First-principles data

Q: What does DFT-r2SCAN give for GaRhNiV (space group #119)?
A: The energy above the convex hull is 4 meV atom⁻¹, the E_coh per atom is 4.87 eV/atom, the D(EF) is 0.36 per eV per atom, the bare Sommerfeld coefficient is 3.44 mJ/(mol K²) and the density ρ is 9.19 g/cc.

Task: estimate the DFT-r2SCAN result for ZnNi₂Sc₃ (space group #123).
Answer: energy above the convex hull 0.0 meV atom⁻¹, E_coh per atom 4.26 eV/atom, D(EF) 0.61 per eV per atom, bare Sommerfeld coefficient 8.58 mJ/(mol K²) and density ρ 5.32 g/cc

Q: What does r2SCAN, harmonic give for SnGa₃Cu₃Se₈ (space group #81)?
A: The r2SCAN ratio of the top to the bottom of the first phonon gap (1 if gapless) is 1.08, the zero-point energy (r2SCAN) is 28.0 meV atom⁻¹ and the DFT (r2SCAN) vibrational entropy at T = 298 K is 555 J/(mol K).

Task: estimate the DFT-r2SCAN result for Ni₃Zr₂Sc (space group #123).
Answer: energy above the convex hull 93 meV atom⁻¹, E_coh per atom 5.26 eV/atom, D(EF) 0.95 per eV per atom, bare Sommerfeld coefficient 13.38 mJ/(mol K²) and density ρ 6.91 g/cc

Q: What does DFT-r2SCAN give for IrNiHf₂ (space group #11)?
A: The energy above the convex hull is 0.0 meV atom⁻¹, the E_coh per atom is 6.90 eV/atom, the D(EF) is 0.62 per eV per atom, the bare Sommerfeld coefficient is 5.84 mJ/(mol K²), the density ρ is 14.8 g/cc and the formation energy per atom including spin-orbit coupling is -0.783 eV/atom.

Task: estimate the DFT-r2SCAN result for Zn₃Ti₂Hf₃ (space group #71).
Answer: energy above the convex hull 42 meV atom⁻¹, E_coh per atom 4.28 eV/atom, D(EF) 0.51 per eV per atom, bare Sommerfeld coefficient 9.60 mJ/(mol K²), density ρ 9.68 g/cc and formation energy per atom including spin-orbit coupling -0.173 eV/atom

Task: estimate the DFT-r2SCAN result for 14H-SiC.
Answer: bulk modulus at 0 K 222 GPa, bulk modulus at room temperature 221 GPa, heat capacity Cp at room temperature 27.0 J/(mol K) and specific heat c at room temperature 0.675 J/g·K
Measurements on SiC (phase not stated) find a bulk modulus of 224 GPa and a heat capacity of 27.2 J/(mol K) (276 to 317 K, mean over range).

Q: What does DFT-PBEsol give for IrPtSi (space group #216)?
A: The min. optical phonon freq. at Γ (imag. as negative) is 188.0 cm^-1, the mean linear thermal expansivity at room temperature is 6.293 ×10⁻⁶ K⁻¹, the Grüneisen coefficient at a temperature of 300 K is 1.939, the constant-pressure heat capacity (Cp) at room temperature is 68.52 J/(mol K) and the entropy at 298.15 K is 88.41 J/(mol K).

Task: estimate the DFT-r2SCAN result for Mg8Ir2Bi3 (space group Cmmm).
Answer: energy above the convex hull 125 meV atom⁻¹, E_coh per atom 2.90 eV/atom, D(EF) 0.34 per eV per atom, bare Sommerfeld coefficient 10.3 mJ/(mol K²), density ρ 6.71 g/cc and formation energy per atom including spin-orbit coupling -0.197 eV/atom

Task: estimate the DFT-r2SCAN result for Sc3Fe7Al2 (space group R-3m).
Answer: energy above the convex hull 25 meV atom⁻¹, E_coh per atom 4.54 eV/atom, D(EF) 0.57 per eV per atom, bare Sommerfeld coefficient 16.0 mJ/(mol K²) and density ρ 5.48 g/cc

Task: estimate the DFT-r2SCAN result for Au₂Rb₆O (space group #14).
Answer: energy above the convex hull 19 meV atom⁻¹, E_coh per atom 2.07 eV/atom, D(EF) 0.51 per eV per atom, bare Sommerfeld coefficient 10.80 mJ/(mol K²), density ρ 3.98 g/cc and formation energy per atom including spin-orbit coupling -0.474 eV/atom

Task: estimate the DFT-r2SCAN result for HoNiAl4 (space group Cmcm).
Answer: energy above the convex hull 0.0 meV atom⁻¹, D(EF) 0.32 per eV per atom, bare Sommerfeld coefficient 4.50 mJ/(mol K²) and density ρ 5.44 g/cc